DFT results

We ran r2SCAN on Ta4MoMn in P4/mmm and found that its unit cell volume is 97.80 Å³ and its number of formula units Z is 1.
When cubic tin ditelluride in Fd-3m is calculated with LDA, the unit cell volume is 1419 Å³ and the number of formula units Z is 16.
When orthorhombic iron tetraboride is calculated with SOGGA, the unit cell volume is 69.92 Å³ and the number of formula units Z is 2.
When tetragonal Hf2CS2 in I4/mmm is calculated with PBE+D3(BJ), the unit cell volume is 197.0 Å³ and the number of atoms in the cell is 10.
When rhombohedral Y2CoCuO6 in R-3 is calculated with PBEsol (remark: doubtful), the unit cell volume (hexagonal axes) is 311.7 Å³ and the number of formula units Z is 3.
When Mn5Si3-type Y5Si3 is calculated with rev-vdW-DF2, the unit cell volume is 388.5 Å³ and the number of atoms in the cell is 16.
We ran PET-MAD-S 1.6 (machine-learned potential) on AgGaSeS in I212121 and found that its unit cell volume (Z = 4) is 369.3 Å³.
We ran r2SCAN on cubic Mg12PdCu6 in Im-3 and found that its unit cell volume is 666.5 Å³, its number of atoms in the cell is 38 and its volume per atom is 17.54 Å³.
We ran r2SCAN on orthorhombic ZnBe4S2Se3 in Imm2 and found that its unit cell volume (Z = 2) is 341.4 Å³.
We ran r2SCAN on tetragonal Zr3Rh in I-42m and found that its unit cell volume is 660.8 Å³ and its number of atoms in the cell is 32.
When CuAlF6 in R-3 is calculated with SOGGA11, the unit cell volume (hexagonal axes, 24 atoms) is 309.1 Å³ and the volume per atom is 12.88 Å³.
When hexagonal Ta5Sb in P-62m is calculated with LDA, the unit cell volume (6 atoms) is 107.0 Å³ and the volume per atom is 17.84 Å³.
When cubic NaBi2 in Fd-3m is calculated with LDA, the unit cell volume (Z = 8) is 792.2 Å³.
When Pb2LaTaO6 in R-3 is calculated with HSE06, the unit cell volume (hexagonal axes) is 466.7 Å³ and the number of formula units Z is 3.
When tetragonal Ti3RhCo2 in P4/mmm is calculated with r2SCAN (remark: doubtful), the unit cell volume is 82.93 Å³ and the number of atoms in the cell is 6.
When LaCrC2 in Amm2 is calculated with PET-OMat-S (machine-learned potential), the unit cell volume is 116.2 Å³ and the number of atoms in the cell is 8.